Cs2AgAuCl6 (Fm-3m, #225) was studied in r2SCAN+rVV10, where its real part of the dielectric function at 633 nm equals -0.24 and its imaginary part of the dielectric function at 633 nm equals 1.6. Gd3ScO6 (R-3, #148) was studied in r2SCAN shifted to the HSE06 gap, where its refractive index in the long-wavelength limit equals 1.96, its ε∞ equals 3.84, its refractive index at 589 nm equals 1.99, its static electronic birefringence equals 0.011, its optical anisotropy Δn (589 nm) equals 0.011 and its V-number equals 43. Within DFT (r2SCAN), NaAgCu2Se2 (P-3m1, #164) is found to have an orbital-resolved DOS at EF for Ag 4d (eV⁻¹ per Ag atom) of 0.001, an orbital-resolved DOS at EF for Cu 3d (eV⁻¹ per Cu atom) of 0.009 and an orbital-resolved DOS at EF for Se 4p (eV⁻¹ per Se atom) of 0.011. LiSr2(CN2)Br3 (Fd-3m, #227) was studied in DFT (r2SCAN), where its √⟨u²⟩ per Cartesian component for Li at 298 K equals 0.197 angstrom, its √⟨u²⟩ per Cartesian component for Sr at 298 K equals 0.124 angstrom, its √⟨u²⟩ per Cartesian component for C at 298 K equals 0.108 angstrom, its √⟨u²⟩ per Cartesian component for N at 298 K equals 0.122 angstrom and its √⟨u²⟩ per Cartesian component for Br at 298 K equals 0.144 angstrom. CaSbF5 (P21/c, #14) was studied in DFT (r2SCAN), where its electron effective mass mn* (density of states) equals 0.95 m_0, its CB effective density of states at 300 K equals 2.3e+19 cm^-3, its energy separation between the two lowest conduction bands equals 0.31 eV, its effective mass of a hole (m*h) equals 3.2 m_0, its hole DOS effective mass equals 5.2 m_0 and its effective density of states in the valence band at 300 K equals 3e+20 cm^-3. Within r2SCAN+U, spinel MnRh2O4 is found to have a mass density of 6.70 g/cc and a formation energy with respect to competing phases of -15 meV/atom. Within PBEsol+SOC, hexagonal Laves phase Mn2Co3Ge (P63/mmc) is found to have an electronic DOS in a window of about ±0.4 eV centered on the Fermi energy of 1.064 states/eV per atom, a maximum local spin moment of 3.487 μ_B and a largest single-atom μ_orb (magnitude) of 0.074 μ_B. SrCaIrPtSn4 (Amm2) was studied in hybrid DFT (HSE06), where its volume equals 23.4 A^3/atom. A tantalum-for-hafnium substitution in ferroelectric orthorhombic hafnia was studied in DFT (r2SCAN), where its metastable (1-/2-) level relative to the valence band maximum equals 4.56 eV. Within DFT (r2SCAN), cubic terbium dihydride is found to have a shear modulus of 56.9 GPa, an E of 140 GPa, a Poisson's ratio ν of 0.23, a mass density of 7.49 g/cc, a K of 86.9 GPa and an A^U of 0.56. In the lab, it shows a density of 7.4 g/cm³ (fluorite). Pt2ZnGe2 (P-3m1, #164) (at a pressure of 8 GPa) was studied in hybrid DFT (HSE06), where its compression modulus equals 181 GPa. Hf6RhSb2 (P-62m, #189) was studied in PBEsol with spin–orbit coupling, where its electrical resistivity at 300 K equals 45.0 uOhm cm. The (110) surface of La2Sn2O7 (Fd-3m) was studied in DFT (r2SCAN), where its surface formation energy equals 1.24 J/m2. Ca2MnAl2Si4BO16 (P-1, #2) was studied in hybrid DFT (HSE06), where its calculated energy band gap equals 1.40 eV. Rb2Hg3Cl8 (C2/m, #12) was studied in r2SCAN+rVV10, where its energy above the convex hull equals 43 meV/atom, its E_coh per atom equals 2.39 eV atom⁻¹, its mass density equals 4.34 g/cc and its E_form (SOC) equals -1.284 eV atom⁻¹. KPuSnS3 (P21/m, #11) was studied in r2SCAN+rVV10, where its net magnetization equals 0.83 μ_B/atom. YNi3Ga2 (Cmmm, #65) was studied in DFT (r2SCAN), where its Ga 4p orbital occupancy per atom equals 2.5 and its mean energy of the filled gallium 4p states measured from the Fermi level equals -3.66 eV. Fe2O2(TeO3) (P21/c) was studied in r2SCAN+U, where its largest sphere-integrated spin magnetic moment equals 3.95 μ_B and its stabilization energy of the best altermagnetic state over the best competing magnetic state equals -31 meV per magnetic atom. A zinc-for-germanium substitution (site 1 of 2) in dinickel germanide (Ni2Ge) (P-62m, #189) (1-in-9 replacement) was studied in DFT (PBEsol), where its substitutional energy equals 0.90 eV. Na3UI2Cl6 (C2/m, #12) was studied in r2SCAN+U, where its volume equals 32.2 A^3/atom. Within hybrid DFT (HSE06), a (010)-oriented surface of iodine oxide trifluoride (IOF3) (P212121, #19) (F-terminated, with F, I and O beneath, from the bulk band edges) is found to have a surface ionization potential of 8.95 eV. Within DFT (r2SCAN), TlHIF7 (P-1, #2) is found to have an effective mass mn* for electrons 17° away from [1−10] of 2.1 m_0, an effective mass mn* for electrons 17° away from [110] of 3.4 m_0 and an electron m* at 18° relative to the a–b plane normal of 7.2 m_0. Cr on In's site in Ag2InAlSe4 (I-4) (in the growth that favours it most) was studied in r2SCAN+rVV10 with HSE06 band edges, where its formation energy E_f of the defect with charge +1 for a Fermi level at the top of the valence band equals 0.82 eV, its formation energy E_f of the defect with charge 0 for a Fermi level at the top of the valence band equals 1.31 eV, its formation energy E_f of the defect with charge -1 for a Fermi level at the top of the valence band equals 2.60 eV and its formation energy E_f of the defect with charge -2 for a Fermi level at the top of the valence band equals 4.99 eV. ilmenite-type MgMnO3 (ion: Cu, by: interstitial, directions: 1) was studied in HSE06 (on a learned potential's structures, which DFT didn't relax again where its forces were small, with any size correction from that potential's own relaxations, and in HSE06's lattice), where its HSE06 diffusion barrier for interstitial copper along the most favourable path equals 2.45 eV.